DFT results

With LDA, we obtain for Zr48CoSi15 in P1 an E_form of -0.6 eV atom⁻¹. With TM, we obtain for Y3NiCu2Al3 in P-62m (remark: doubtful: it includes the strain energy of another functional's geometry) an E_form of -0.5 eV atom⁻¹. Calculations on trigonal InTiHfN in P-3m1 with GGA-PBEsol yield an E_form of -1.2 eV atom⁻¹. Calculations on rhombohedral CrZr2TiN4 in R3m with r²SCAN (remark: doubtful: it includes the strain energy of another functional's geometry) yield an E_form of -1.6 eV atom⁻¹. Calculations on cubic SrRbCl3 with r2SCAN+rVV10 yield an E_form of -2.6 eV atom⁻¹. Calculations on hexagonal SnZrTiC in P-6m2 with PET-OMAD-S (machine-learned potential) yield an E_form of -0.8 eV atom⁻¹. Calculations on Cs4SiS4 in P42/nmc with r2SCAN+rVV10 yield an E_form of -1.4 eV atom⁻¹. With HSE06+D3, we obtain for orthorhombic yttrium sulfide in Pnma an E_form of -2.5 eV atom⁻¹. In the lab, Y2S3 (P21/m) shows a formation enthalpy of -1180 kJ/mol (298 K). With r2SCAN+rVV10, we obtain for monoclinic Ag3LuBr6 in C2/c an E_form of -1.1 eV atom⁻¹. With LDA, we obtain for rhombohedral AuHfF6 in R-3 (remark: doubtful: it includes the strain energy of another functional's geometry) an E_form of -2.7 eV atom⁻¹. Calculations on Cu4W3MoO16 in P1 with r2SCAN+U yield an E_form of -1.7 eV atom⁻¹. Calculations on a random solid solution of PbxMn1−xS (x = 0.25) in Fm-3m with r2SCAN+rVV10 yield an E_form of -0.9 eV atom⁻¹. With r2SCAN+rVV10, we obtain for monoclinic C2H8NBr in P21/m an E_form of -0.4 eV atom⁻¹. Calculations on monoclinic Cs2GeSi in C2/c with r²SCAN yield an E_form of -0.2 eV atom⁻¹. Calculations on hexagonal CuCo6P4 in P-6m2 with r²SCAN yield an E_form of -0.4 eV atom⁻¹. With LDA, we obtain for tetragonal mercury gallium selenide in P-42m an E_form of -0.5 eV atom⁻¹. With vdW-DF-cx, we obtain for orthorhombic Mg2Pb2STe2Se in Amm2 an E_form of -0.8 eV atom⁻¹. With r²SCAN, we obtain for trigonal WNF in P3 (no spin) an E_form of -1.4 eV atom⁻¹. Calculations on monoclinic AlInLi2Se2S2 in C2 with mBEEF (remark: doubtful: it includes the strain energy of another functional's geometry) yield an E_form of -1.2 eV atom⁻¹. With rev-vdW-DF2, we obtain for triclinic WMoO6 in P-1 an E_form of -2.1 eV atom⁻¹. Calculations on hexagonal SnCoIn2 in P63/mmc with GGA-PBEsol yield an E_form of 0.2 eV atom⁻¹. Calculations on orthorhombic Ga5Zn2La in Immm with r²SCAN yield an E_form of -0.3 eV atom⁻¹. Calculations on hexagonal SnCo2Sc in P63/mmc with r²SCAN yield an E_form of -0.3 eV atom⁻¹. Calculations on orthorhombic AgCu2Co2La in Cmmm with r²SCAN yield an E_form of 0.0 eV atom⁻¹. Calculations on MgZn15Si8O40 in P1 with r²SCAN yield an E_form of -1.9 eV atom⁻¹. With r²SCAN, we obtain for rhombohedral Al4Si4C7 in R-3m an E_form of -0.2 eV atom⁻¹. Calculations on monoclinic Zn3Pd2Sc2 in C2/m with r²SCAN yield an E_form of -0.6 eV atom⁻¹. With r2SCAN+U+rVV10, we obtain for triclinic PuCuKCl6 in P-1 an E_form of -1.8 eV atom⁻¹. Calculations on hexagonal Zn3Ru2Y in P6/mmm with HSE yield an E_form of -0.2 eV atom⁻¹. Calculations on BePo in F-43m with HSE06+D3 yield an E_form of -0.1 eV atom⁻¹. With r2SCAN-L, we obtain for zinc-blende BeS in F-43m an E_form of -1.2 eV atom⁻¹. As measured, it has a formation enthalpy of -56 kcal/mol (zincblende, 298.15 K, solution calorimetry). Calculations on triclinic Ir2BaO5 in P-1 with r2SCANh yield an E_form of -1.5 eV atom⁻¹.